## Pd9 Ti2 Tm1 (P4/mmm, no. 123), (113) surface plane
DFT-r2SCAN results
work function Φ: 4.65 eV

## transjordanite (dinickel phosphide), (10$\bar{1}$0) surface plane, top layer Ni, then P, Ni and Ni$_2$P
DFT-r2SCAN results
work function Φ: 5.03 eV

## Cu2 La1 Si2 Sr1 (P$\bar{3}$m1, no. 164), (0001) surface plane, top layer a half layer of Sr, then CuSi
DFT-r2SCAN results
work function Φ: 1.69 eV

## Co2 Ni1 Ta1, thin film exposing the (0001) face, approximately 12 Å thick, indexed in the ordered unit cell, with Cu on the outermost Co sites
DFT-PBEsol results
work function Φ: 4.77 eV

## HfNi2B2 (I4/mmm), (100) surface, 6.8 Å film
HSEsol results
work function Φ: 4.36 eV

## Y5PtAu4 (P4/mmm), (101) surface, 3.5 Å film
DFT-HSE06 results
work function Φ: 3.57 eV

## As1 Cu1 Eu1 (P6$_3$/mmc, no. 194), (0001) surface plane, top layer a half layer of Eu, then CuAs
DFT-r2SCAN results
work function Φ: 2.44 eV

## La4Pt6O19 (Pn-3), (100) surface
DFT-r2SCAN results
work function Φ: 5.23 eV

## Al1 Ni4 Zn1 (C2/m, no. 12), (100) surface plane, 3.8 Å thick film
GAM results
work function Φ: 4.25 eV

## Ca1 Ir2 O9 Sr3 (P2$_1$/c, no. 14), (101) surface plane, top layer O, then Sr$_3$O
DFT-r2SCAN results
work function Φ: 3.02 eV

## La3 Sn1 (Pm$\bar{3}$m, no. 221), (110) surface plane
DFT-r2SCAN results
work function Φ: 2.82 eV

## zeta′-Ag$_2$Ga, (11$\bar{2}$0) surface plane, top layer 2 Ag, then 3 Ga
DFT-r2SCAN results
work function Φ: 4.24 eV

## YCo4B2C (Cmmm), (111) surface
DFT-r2SCAN results
work function Φ: 3.74 eV

## Si4 Ta3 Ti3 (Amm2, no. 38), (011) surface plane, top layer Si, then Ti, Ti, Si, Ta, Si and Ta
DFT-r2SCAN results
work function Φ: 4.34 eV

## InPd4Sb3 (Imm2), (010) surface, 5.6 Å film
DFT-PBEsol results
work function Φ: 4.69 eV

## N2 Ta1 Ti1 (P4/mmm, no. 123), (100) surface plane
r2SCAN+rVV10 results
work function Φ: 3.13 eV